Simulation summary

PrSbO4 (space group P2_1/c)
functional: r²SCAN
square root of the a-axis mean-square displacement of Pr at 298 K: 0.085 angstrom
rms displacement u_rms of Pr along [010] at T = 298 K: 0.067 angstrom
u_rms of Pr along c at 298 K: 0.060 angstrom
square root of the a-axis mean-square displacement of Sb at 298 K: 0.059 angstrom
rms displacement u_rms of Sb along [010] at T = 298 K: 0.057 angstrom
u_rms of Sb along c at 298 K: 0.053 angstrom

SrYAgTe2S (space group Cmcm)
functional: r²SCAN+rVV10
square root of the a-axis mean-square displacement of Y at 298 K: 0.086 angstrom
rms displacement u_rms of Y along [010] at T = 298 K: 0.099 angstrom
u_rms of Y along c at 298 K: 0.098 angstrom
square root of the a-axis mean-square displacement of Te at 298 K: 0.098 angstrom
rms displacement u_rms of Te along [010] at T = 298 K: 0.092 angstrom
u_rms of Te along c at 298 K: 0.097 angstrom

SrHfTeO6 (space group P-31c)
functional: r²SCAN
u_rms of O along c at 298 K: 0.096 angstrom
root mean square atomic displacement (O, ⊥ c, 298 K): 0.090 angstrom

natisite-type lithium vanadyl silicate
functional: r²SCAN+U
u_rms of Li along c at 298 K: 0.145 angstrom
root mean square atomic displacement (Li, ⊥ c, 298 K): 0.153 angstrom
u_rms of V along c at 298 K: 0.073 angstrom
root mean square atomic displacement (V, ⊥ c, 298 K): 0.063 angstrom
u_rms of Si along c at 298 K: 0.073 angstrom
root mean square atomic displacement (Si, ⊥ c, 298 K): 0.057 angstrom